Calculated properties

At the DFT-PBEsol level, PtCu2 (I4/mmm) shows a DOS near EF (about ±0.2 eV) of 0.371 states/eV per atom, an avg. Fermi velocity vF of 7.835 10⁵ m/s, a ħω_p (directional average) of 7.082 eV, an ab-plane unscreened plasma frequency of 7.329 eV, a c-axis unscreened plasma energy of 6.562 eV and an orientationally averaged ρλ figure of merit of 8.072 10⁻¹⁶ Ω m².

According to DFT-PBE, TaAlRu2 (P4/mmm) has a DOS near EF (about ±0.2 eV) of 0.242 states/eV per atom and an avg. Fermi velocity vF of 4.447 10⁵ m/s.